Calculated properties

Q: What does DD-RSH-CAM with spin-orbit coupling give for BeGe<sub>4</sub>Te<sub>5</sub> (P3m1, No. 156)?
A: The computed band gap is 0.7 eV.

Task: estimate the r2SCAN with HSE06 band edges result for a missing S atom (v<sub>S</sub>) in LaAg<sub>3</sub>P<sub>2</sub>S<sub>8</sub> (C2/c, No. 15) (8f lattice site located at 0.13, 0.05, 0.02) (remark: further charges may be stable).
Answer: (+/2+) level relative to the valence band maximum 0.33 eV, (+/2+) level's depth below the conduction band minimum 2.71 eV, (0/+) level relative to the valence band maximum 0.35 eV and (0/+) level's depth below the conduction band minimum 2.69 eV

Q: What does DFT-PBEsol give for a neutral Rh-on-vanadium antisite (Rh<sub>V</sub>) in V<sub>2</sub>Rh<sub>9</sub>Al (P4/mmm, No. 123) (simulation box of 48 atoms)?
A: The N(E) within ~0.4 eV of E<sub>F</sub> is 0.867 states/eV per atom.

Q: What does DFT-HSE06 give for Bi vacancy in ErBi2O4Cl (P4/mmm) (remark: 4f levels left out)?
A: The (2+/3+) level relative to the valence band maximum is 0.19 eV, the (2+/3+) level's depth below the conduction band minimum is 2.26 eV, the (+/2+) level relative to the valence band maximum is 0.88 eV, the (+/2+) level's depth below the conduction band minimum is 1.57 eV, the (0/+) level relative to the valence band maximum is 1.18 eV and the (0/+) level's depth below the conduction band minimum is 1.27 eV.

Task: estimate the DFT-HSE06 result for CuGa<sub>2</sub>AsS<sub>2</sub> (I-4m2, No. 119).
Answer: HSE06 hole complexity factor 1.3, hole mass m<sub>h</sub> along the lowest-mass direction with the HSE06 hybrid functional 0.60 mₑ, HSE06 hole effective mass along the heaviest direction 0.77 mₑ, smallest HSE06-calculated vertical energy distance from the hole band to the next band near the VB edge 0.03 eV, assured valence-band Fermi surface complexity factor N<sub>v</sub>*K* from HSE06 1.3 and assured hole density-of-states effective mass (HSE06) 0.76 mₑ

Q: What does DFT-r2SCAN give for Sc2TiSi2 (P4/mbm)?
A: The formation energy from the elements is -0.8 eV atom⁻¹.

Q: What does DFT-r2SCAN give for La<sub>2</sub>GaSi (P2<sub>1</sub>/m, No. 11)?
A: The formation energy from the elements is -0.8 eV atom⁻¹.

Task: estimate the r2SCAN+rVV10 result for Gd<sub>2</sub>SiCl<sub>2</sub> (P-3m1, No. 164).
Answer: total magnetic moment per atom 0.0 Bohr magnetons per atom

Q: What does r2SCAN+rVV10 give for Sr<sub>2</sub>TbAlSe<sub>5</sub> (Cmc2<sub>1</sub>, No. 36) (remark: 4f levels left out)?
A: The computed minimum vertical gap between the valence and conduction bands is 2.18 eV.

Q: What does DFT-r2SCAN give for the (001) surface of Nb5Ni4P4 (I4/m) (ending in Nb5Ni4P4 over Nb5Ni4P4)?
A: The isotropic surface stress f (tensile positive) is 2.6 N/m.

Q: What does DFT-r2SCAN give for WMoB8 (P-6m2)?
A: The rigidity modulus is 227 GPa and the Young's modulus E is 544 GPa.

Task: estimate the r2SCAN+rVV10 result for P-3m1 Ge2Sb2Te5(0001) on Cmcm TlI(001).
Answer: work of separation W<sub>sep</sub> 0.25 J/m2 and shortest nearest-neighbour distance across the interface 3.59 angstrom

Task: estimate the DFT-r2SCAN result for Cs<sub>2</sub>La<sub>2</sub>Ti<sub>3</sub>O<sub>10</sub> (Fmm2, No. 42).
Answer: occupation n_5p per Cs atom 5.9, occupied Cs 5p band centre relative to the VBM -7.23 eV, occupation n_5d per La atom 1.1, occupied La 5d band centre relative to the VBM -2.69 eV, occupation n_4f per La atom 0.2 and occupied La 4f band centre relative to the VBM -1.65 eV

Q: What does r2SCAN+U give for SrCrF<sub>6</sub> (R-3, No. 148)?
A: The single-crystal elastic constant C11 is 23.8 GPa, the single-crystal elastic constant C12 is 1.3 GPa, the single-crystal elastic constant C13 is 9.7 GPa, the single-crystal elastic constant C33 is 38.2 GPa, the single-crystal elastic constant C44 is 21.9 GPa and the single-crystal elastic constant C14 is -9.3 GPa.

Task: estimate the Boltzmann equation in r2SCAN result for BaBPO<sub>5</sub> (P3<sub>2</sub>21, No. 154).
Answer: relative coherence contribution to the lattice thermal conductivity at room temperature (BTE, r2SCAN) 12.77 %, κ<sub>ph</sub> anisotropy ratio (max/min, 300 K, r2SCAN-BTE) 2.94, lowest principal lattice thermal conductivity at room temperature from the phonon Boltzmann equation with r2SCAN force constants 1.59 W/m-K, r2SCAN Boltzmann-equation mean phonon linewidth relative to frequency at room temperature 2.14 % and orientationally averaged κ<sub>lat</sub> at room temperature from r2SCAN 2.63 W/m-K

Q: What does r2SCAN + SOC give for Re<sub>4</sub>Si<sub>7</sub> (Cm, No. 8) (remark: The undoped crystal's own electrons and holes change the coefficient by 10 μV/K or more up to 10¹⁹ per cm³ at 300 K, up to 10²⁰ at 600 K and up to 10²⁰ at 900 K, and the second set's often at heavier doping and lower temperature too. Those values, of which some even have their sign reversed, hang on the overlap, and on giving electrons and holes the same relaxation time. HSE06 gives these bands a gap of 0.25 eV)?
A: The electrical conductivity per relaxation time σ/τ of the undoped material at room temperature is 3.6 ×10¹⁸ per Ω m s, the electrical conductivity per relaxation time σ/τ of the undoped material at 600 K is 7.2 ×10¹⁸ per Ω m s and the electrical conductivity per relaxation time σ/τ of the undoped material at 900 K is 12 ×10¹⁸ per Ω m s.